DFT results

## CoMo in Pmma
HSEsol results
cell volume V (4 atoms): 48.55 Å³

## AlIn5As3Sb3 in P3m1
DFT (PBEsol) results
cell volume V (Z = 1): 365.1 Å³
volume per atom: 30.43 Å³

## rhombohedral perovskite lanthanum manganite
MACE-MPA-0 (machine-learned potential) results
cell volume V (hexagonal axes, Z = 6): 375.9 Å³

## SnZrSr2O6 in P4/mmm
revPBE results
cell volume V: 146.2 Å³
number of formula units Z: 1
volume per atom: 14.62 Å³

## ZnGaCN3 in P222_1
r²SCAN+rVV10 results
cell volume V (Z = 2): 146.6 Å³

## TaAs in I41md
DFT (PBE) results
cell volume V: 142.2 Å³
number of atoms in the cell: 8

## NiIr3 in P-6m2
DFT (PBEsol) results
cell volume V: 53.27 Å³
number of atoms in the cell: 4

## RbSb in P2_1/c
r²SCAN+rVV10 results
cell volume V (16 atoms): 662.1 Å³

## HfSi2C3 in Pmm2
MS-B86bl results
cell volume V (Z = 2): 146.6 Å³

## SiO2 in C2221
non-SCC DFTB (tight binding) results
cell volume V: 333.8 Å³
number of atoms in the cell: 24

## ScSbO3 in Pna2_1
r2SCAN meta-GGA results
cell volume V: 264.8 Å³
number of atoms in the cell: 20

## GaAs (gallium arsenide) in P6_3/mmc
DFT (PBE) results
cell volume V (4 atoms): 79.20 Å³

## BiSbO4 (bismuth antimonate) in Cmc2_1
AM05 results
cell volume V: 320.5 Å³
number of formula units Z: 4

## Hf2SrBaO6 in Fm-3m
DFT (PBE) results
cell volume V (40 atoms): 578.6 Å³

## CsKTe in P4/nmm
r2SCAN meta-GGA results
cell volume V (6 atoms): 287.3 Å³
volume per atom: 47.88 Å³

## Hf2TaAl in Cmcm
r2SCAN meta-GGA results
cell volume V: 307.8 Å³
number of formula units Z: 4

## Sr3CaO12 in C2
SevenNet-l3i5 (machine-learned potential) results
remark: doubtful: it relaxed to a cell whose proportions differ from the given one's by over 8%
cell volume V: 468.0 Å³
number of atoms in the cell: 32

## InAg5 in R32
DFT-LDA results
cell volume V (hexagonal axes, Z = 3): 301.1 Å³

## Sr2MgPoO6 in R-3
r2SCAN meta-GGA results
cell volume V (hexagonal axes, 30 atoms): 399.3 Å³

## cubic PTO
r2SCAN meta-GGA results
cell volume V: 60.93 Å³
number of atoms in the cell: 5
volume per atom: 12.19 Å³

## InAuLaCa in F-43m
DFT (PBEsol) results
cell volume V: 423.4 Å³
number of atoms in the cell: 16

## BeTm2Si3 in Fmmm
r2SCAN meta-GGA results
cell volume V: 822.2 Å³
number of atoms in the cell: 48

## Nb2Ta3Si3C2 in Imm2
PET-MAD-S 1.6 (machine-learned potential) results
cell volume V (20 atoms): 289.2 Å³

## In2CuAg2 in I4mm
AM05 results
cell volume V (10 atoms): 182.9 Å³
volume per atom: 18.29 Å³

## IrCdCsBr6 in P312
r²SCAN+rVV10 results
cell volume V (9 atoms): 323.5 Å³

## Sn6Cd3Ca2 in Cmcm
r2SCAN meta-GGA results
cell volume V (Z = 4): 1203 Å³

## TiZrGe2O8 in C222
DFT (PBEsol) results
cell volume V: 281.3 Å³
number of formula units Z: 2
volume per atom: 11.72 Å³

## PdCa2Se in R-3m
vdW-DF2 results
cell volume V (hexagonal axes): 332.8 Å³
number of formula units Z: 3

## MnAl2 in Fm-3m
vdW-DF-cx results
cell volume V (Z = 4): 201.0 Å³

## Au4GeSb3 in Pm-3m
PET-OMat-S (machine-learned potential) results
cell volume V: 183.4 Å³
number of atoms in the cell: 8
volume per atom: 22.92 Å³

## MnTiTe4 in P-3m1
r²SCAN+rVV10 results
cell volume V: 163.5 Å³
number of atoms in the cell: 6

## Th3Cu2S7 in P6_3
r2SCAN meta-GGA results
cell volume V (24 atoms): 504.0 Å³